We ran DFT (r2SCAN) on Li5TaO5 (No. 15) and found that its isochoric heat capacity (50 K) is 19 J/(mol K), its isochoric heat capacity (100 K) is 63 J/(mol K), its isochoric heat capacity (200 K) is 151 J/(mol K), its isochoric heat capacity (298 K) is 201 J/(mol K), its isochoric heat capacity (600 K) is 252 J/(mol K) and its isochoric heat capacity (1000 K) is 265 J/(mol K). When glassy GaGeAsSe (atomic ratio Ga:Ge:As:Se = 20:25:6:49) is calculated with r2SCAN+rVV10 (remark: a learned potential made the glass), the vibrational entropy at 300 K is 4.64 k_B per atom and the zero-point energy is 27.8 meV/atom. We ran DFT (r2SCAN) on Cu6Sn5 in which lead replaces 2 of 10 tin atoms and found that its volume change on forming from the elements is -5.46 %, its heat of formation is -0.0002 eV/atom and its energy above competing phases is 0.0375 eV/atom. When Zr4MoZn3 (No. 123) is calculated with DFT (r2SCAN), the energy above hull is 11 meV/atom, the cohesive energy is 4.36 eV/atom, the states at Fermi level is 0.61 per eV per atom, the unenhanced Sommerfeld coefficient is 11.44 mJ/(mol K²) and the density is 7.35 g/cm³. When ordered Mo1.5W0.5O3 (No. 146) is calculated with PBEsol+DMFT, the electronic heat capacity coefficient γ is 1.050 mJ/(mol K²). We ran r2SCAN+U+rVV10 on Mn3Br7Cl (No. 156) and found that its energy above hull is 71 meV/atom, its states at Fermi level is 0.63 per eV per atom, its unenhanced Sommerfeld coefficient is 16.3 mJ/(mol K²) and its density is 4.33 g/cm³. When MoSi2-type Ti2Zn is calculated with PBEsol+DMFT, the electronic heat capacity coefficient γ is 8.646 mJ/(mol K²). We ran DFT (r2SCAN) on Al2B4N5P (No. 146) and found that its lowest optical phonon at the zone centre (negative if imaginary) is 252.1 cm⁻¹, its mean linear thermal expansion coefficient at 300 K is 3.322 10⁻⁶/K, its mean Grüneisen parameter at 300 K is 0.862, its heat capacity at constant pressure at 300 K is 157.2 J/(mol K) and its entropy at 298.15 K is 93.71 J/(mol K). We ran DFT (r2SCAN) on Hf3GeN2 (No. 194) and found that its isochoric heat capacity (50 K) is 35.4 J/(mol K), its isochoric heat capacity (100 K) is 73.8 J/(mol K), its isochoric heat capacity (200 K) is 109.8 J/(mol K), its isochoric heat capacity (298 K) is 126.6 J/(mol K), its isochoric heat capacity (600 K) is 142.8 J/(mol K) and its isochoric heat capacity (1000 K) is 147.0 J/(mol K). We ran PBEsol+DMFT on ZrRhCoAl (No. 216) (remark: not the ground state) and found that its electronic heat capacity coefficient γ is 21.004 mJ/(mol K²). We ran PBEsol+DMFT on the vanadyl molybdate(010) surface (VMoO5) (No. 8) (5.6 Å film) and found that its electronic heat capacity coefficient γ is 7.441 mJ/(mol K²). We ran r2SCAN+U+rVV10 on TlAg2MnCl6 (No. 1) and found that its energy above hull is 57 meV/atom, its states at Fermi level is 0.19 per eV per atom, its unenhanced Sommerfeld coefficient is 4.4 mJ/(mol K²), its density is 4.65 g/cm³ and its formation energy with spin-orbit coupling is -0.960 eV/atom. When CoPtNi6 (P-6m2) is calculated with PBEsol+DMFT, the electronic heat capacity coefficient γ is 183.12 mJ/(mol K²). We ran DFT (r2SCAN) on Y6Rh5Zn (Immm) and found that its energy above hull is 20 meV/atom, its cohesive energy is 5.23 eV/atom, its states at Fermi level is 0.50 per eV per atom, its unenhanced Sommerfeld coefficient is 14.0 mJ/(mol K²) and its density is 7.58 g/cm³. When the CoPTe(100) surface (No. 31) (3.6 Å film) is calculated with PBEsol+DMFT, the electronic heat capacity coefficient γ is 7.014 mJ/(mol K²). We ran DFT (r2SCAN) on NbMnB4 (No. 191) and found that its energy above hull is 32 meV/atom, its cohesive energy is 6.28 eV/atom, its states at Fermi level is 0.28 per eV per atom, its unenhanced Sommerfeld coefficient is 3.96 mJ/(mol K²) and its density is 6.16 g/cm³. When TiHf2B6 (No. 191) is calculated with DFT (r2SCAN), the lowest optical phonon at the zone centre (negative if imaginary) is 191.6 cm⁻¹, the mean linear thermal expansion coefficient at 300 K is 4.920 10⁻⁶/K, the mean Grüneisen parameter at 300 K is 1.387, the heat capacity at constant pressure at 300 K is 141.84 J/(mol K) and the entropy at 298.15 K is 112.05 J/(mol K). We ran DFT (PBEsol) on ordered Sc0.6In0.4N (No. 71) and found that its lowest optical phonon at the zone centre (negative if imaginary) is 112.1 cm⁻¹, its mean linear thermal expansion coefficient at 300 K is 9.129 10⁻⁶/K, its mean Grüneisen parameter at 300 K is 1.931, its heat capacity at constant pressure at 300 K is 40.54 J/(mol K) and its entropy at 298.15 K is 39.00 J/(mol K). When BaCa2PdO5 (No. 71) is calculated with DFT (r2SCAN), the energy above hull is 37 meV/atom, the cohesive energy is 5.04 eV/atom, the states at Fermi level is 0.06 per eV per atom, the unenhanced Sommerfeld coefficient is 1.17 mJ/(mol K²) and the density is 5.35 g/cm³. When V6FeNi (No. 200) is calculated with DFT (r2SCAN), the energy above hull is 0.0 meV/atom, the cohesive energy is 4.80 eV/atom, the states at Fermi level is 0.69 per eV per atom, the unenhanced Sommerfeld coefficient is 13.04 mJ/(mol K²) and the density is 7.01 g/cm³. We ran DFT (r2SCAN) on calcium metavanadate (CaV2O6) (No. 12) and found that its vibrational entropy (50 K) is 13.5 J/(mol K), its vibrational entropy (100 K) is 46.8 J/(mol K), its vibrational entropy (200 K) is 117.0 J/(mol K), its vibrational entropy (298 K) is 175.5 J/(mol K), its vibrational entropy (600 K) is 305.1 J/(mol K) and its vibrational entropy (1000 K) is 412.2 J/(mol K). When it is measured, the standard entropy is 179.2 J/(mol K) (298 K). We ran PBEsol+DMFT on Ca2Ru3O10 (No. 12) and found that its electronic heat capacity coefficient γ is 32.67 mJ/(mol K²). When Ti6CuTe2 (No. 189) is calculated with PBEsol+DMFT, the electronic heat capacity coefficient γ is 15.309 mJ/(mol K²). We ran DFT (r2SCAN) on Re3As7 (Im-3m) and found that its energy above hull is 29 meV/atom, its cohesive energy is 4.35 eV/atom, its states at Fermi level is 0.58 per eV per atom, its unenhanced Sommerfeld coefficient is 13.8 mJ/(mol K²), its density is 10.58 g/cm³ and its formation energy with spin-orbit coupling is -0.055 eV/atom. When it is measured, the formation enthalpy is -22.8 kcal/mol, or -0.0989 eV/atom (298 K).